DFT results

At the sX-LDA level, a (100) slab of ordered In₀.₆Al₀.₄P₀.₆As₀.₄ in Imm2 (6.1 Å slab) shows a surface ionization energy of 5.50 eV.
At the r2SCAN level, C₅H₉NS₂ in P-1 shows a band gap Eg neglecting spin-orbit coupling (r2SCAN) of 3.22 eV.
At the r2SCAN level, Ta₂Ru₃Rh₃ in Pmmm shows a L* value of 81, a CIELAB a* of 0.00, a CIE b* of -4 and a colour coordinate C* (CIELAB) of 4.
According to r²SCAN+rVV10, Ba4P3 in Pbam has a number of electrons in occupied 5p states per Ba atom of 6.0, an occupied Ba 5p band centre relative to the VBM of -13.19 eV, a number of electrons in occupied 3p states per P atom of 4.8 and an occupied P 3p band centre relative to the VBM of -1.19 eV.
According to HSE06+SOC, AuO in C2/c has a σ3/τ (undoped, 300 K) of 0.18 ×10¹⁸ per Ω m s, a σ3/τ (undoped, 600 K) of 1.1 ×10¹⁸ per Ω m s and a σ3/τ (undoped, 900 K) of 2.4 ×10¹⁸ per Ω m s.
According to r2SCAN, wurtzite GaN in P63mc has a mean Bader charge on gallium atoms of 1.66 e and a mean Bader charge on nitrogen atoms of -1.66 e.
According to r2SCAN, Sr₄N₂Se in Cmcm has an electron effective mass for density of states calculations of 0.32 m0, an effective DOS Nc (T = 300 K) of 4.5e+18 cm⁻³, an energy difference between the first and second conduction bands of 0.54 eV, a mh* of 1.4 m0, a m*_DOS,h of 1.7 m0 and an effective valence band density of states (300 K) of 5.4e+19 cm⁻³.
According to r²SCAN+SOC, p-type transport in La₄N₂S₃ in C2/m has a maximum power factor per unit relaxation time (PF/τ) at room temperature of 9.9 ×10¹⁰ W/(m K² s), a maximum power factor per unit relaxation time (PF/τ) at 600 K of 25 ×10¹⁰ W/(m K² s) and a maximum power factor per unit relaxation time (PF/τ) at 900 K of 31 ×10¹⁰ W/(m K² s).
At the r²SCAN+U level, KV15F48 in P-1 (remark: the magnetic order is undecided) shows a maximum magnetic moment on an individual atom of 1.54 μ_B, a magnetization of 0.37 T, a modulus of the electron spin polarization P(EF) of 100 % and an energy of the lowest non-ferromagnetic order relative to the ferromagnetic state of 0.0 meV per magnetic atom.
At the r2SCAN level, Ba₂PO₃N in Pnma shows an energy above the convex hull of 0.0 meV atom⁻¹, a cohesive energy of the solid of 5.58 eV per atom and a crystal density of 5.44 g/cm^3.
At the r2SCAN level, the (10-2) surface of Na3GaS3 in P21/c (ending in Na over Na and 2 S, from the bulk band edges) shows a surface ionization energy of 4.63 eV.
At the r2SCAN level, OsAsP in P2₁/c shows a volume per atom of 15.9 Å³/atom.
According to r2SCAN, Sc6RuRh in I4/mmm has a L* value of 72, a CIELAB a* of 0.00, a CIE b* of 1 and a colour coordinate C* (CIELAB) of 1.
At the PET-MAD-S 1.6 (machine-learned potential) level, RbIF₆ in R-3m shows a formation energy of -2.02 eV per atom.
At the r²SCAN+U level, ordered Ba₀.₅Sr₁.₅CuCoO₆ in Cmm2 shows a formation energy of -1.72 eV per atom.
According to HISS, Co₃Zn₂B₂ in Cmmm (antiferromagnetic order between adjacent (001) planes) (remark: doubtful: the cell isn't fully relaxed) has a net spin moment of 0.00 μB per atom.
According to r2SCAN, interstitial Si adjacent to a substitutional As atom in elemental silicon-I (remark: As_Si–Si_i(0) has rearranged away from the named sites; As_Si–Si_i(-1) has rearranged away from the named sites) has a (0/−) thermodynamic transition level above the valence band edge of 0.52 eV.
At the r²SCAN+SOC level, p-type transport in LaAs₂P₃ in P2₁/m (remark: The undoped crystal's own electrons and holes change the coefficient by 10 μV/K or more up to 10²⁰ per cm³ at 300 K, up to 10²⁰ at 600 K and up to 10²⁰ at 900 K, and the second set's often at heavier doping and lower temperature too. Those values, of which some even have their sign reversed, hang on the overlap, and on giving electrons and holes the same relaxation time. r2SCAN can close a real gap. HSE06 gives these bands a gap of 0.09 eV) shows a Seebeck coefficient S at T = 600 K and doping concentration 1e+19 cm⁻³ of 6 uV/K, a Seebeck coefficient S at T = 600 K and doping concentration 1e+20 cm⁻³ of 58 uV/K and a Seebeck coefficient S at T = 600 K and doping concentration 1e+21 cm⁻³ of 54 uV/K.
According to r²SCAN+U, Nd₂CoMnO₆ in P2₁/c (300 K) has an intragrain lattice thermal conductivity along a for a grain size of 100 nm of 3.8 W/(m K), a lattice contribution to the thermal conductivity along b within one grain of size 100 nm of 3.2 W/(m K) and a κL along c in a single 100 nm grain of 4.0 W/(m K).
According to HSE06+SOC, ZrTi₂Ni₂Pd₂As₄ in Pm has a ratio of electrical conductivity to relaxation time along the highest-conductivity axis at room temperature without doping of 26 ×10¹⁸ per Ω m s, a ratio of electrical conductivity to relaxation time along the highest-conductivity axis at 600 K without doping of 30 ×10¹⁸ per Ω m s, a ratio of electrical conductivity to relaxation time along the highest-conductivity axis at 900 K without doping of 37 ×10¹⁸ per Ω m s, a σ/τ (no doping, second principal direction, T = 300 K) of 16 ×10¹⁸ per Ω m s, a σ/τ (no doping, second principal direction, T = 600 K) of 19 ×10¹⁸ per Ω m s and a σ/τ (no doping, second principal direction, T = 900 K) of 23 ×10¹⁸ per Ω m s.
According to r2SCAN, La₃Mg₄Ni₄ in Immm has a shear modulus of elasticity of 17.2 GPa, a Young's modulus of 47.1 GPa, a ν of 0.37, a crystal density of 5.38 g/cm^3, a B of 59.2 GPa and a Ranganathan–Ostoja-Starzewski anisotropy index of 1.5.
At the r²SCAN+SOC level, ordered AgAlTe₁.₅S₀.₅ in C2 shows a 900 K thermoelectric power (TEP) without doping of -682 uV/K.
According to HSE06+SOC, p-type transport in alpha-sodium hexafluoroarsenate(V) (remark: The holes are so heavy that they may hop rather than move in bands, which the calculation assumes) has a maximum power factor per unit relaxation time (PF/τ) at room temperature of 3.5 ×10¹⁰ W/(m K² s), a maximum power factor per unit relaxation time (PF/τ) at 600 K of 3.6 ×10¹⁰ W/(m K² s) and a maximum power factor per unit relaxation time (PF/τ) at 900 K of 3.3 ×10¹⁰ W/(m K² s).
According to r2SCAN, Mg₃BeN₂O in P4/mmm has a minimum optical phonon frequency ω_min at the Γ point (imaginary modes negative) of 187.3 1/cm, a mean κ_lat (T = 300 K) of 19.19 W/(m K), a phonon thermal conductivity perpendicular to the c-axis at room temperature of 22.57 W/(m K), a lattice thermal conductivity parallel to c (300 K) of 12.44 W/(m K) and a lattice thermal conductivity (κxx + κyy + κzz)/3 at room temperature with one isotope per element of 20.05 W/(m K).